Calculated properties

Compound	Space group	Functional	Result
rock-salt InP	Fm-3m	r²SCAN	unit cell volume (8 atoms) 165.9 Å³
Ti3Ge	Cmcm	r²SCAN	unit cell volume 256.5 Å³; number of formula units Z 4
CoPSe	No. 14	SOGGA11	unit cell volume (Z = 4) 178.0 Å³
Ge2SbScTe5	No. 156	vdW-DF-C09	unit cell volume 261.4 Å³; number of formula units Z 1; volume per atom 29.04 Å³
HfMnPdRh	No. 216	HSE06	unit cell volume 261.9 Å³; number of formula units Z 4
BeZn3S2Se2	No. 35	r²SCAN	unit cell volume (Z = 2) 314.8 Å³
Heusler TiCo2Sn	-	PET-OMat-S (machine-learned potential)	unit cell volume (16 atoms) 225.3 Å³
Pd2PtAg	No. 65	r²SCAN	unit cell volume 123.5 Å³; number of atoms in the cell 8; volume per atom 15.44 Å³
BaAlGeH	No. 156	PBEsol	unit cell volume 82.79 Å³; number of atoms in the cell 4
HgAlF4	No. 2	r²SCAN	unit cell volume (Z = 2) 179.0 Å³
Sc2CuS	Cmcm	PBEsol	unit cell volume (16 atoms) 276.3 Å³
CsRbNiO2	No. 63	LDA	unit cell volume 450.2 Å³; number of atoms in the cell 20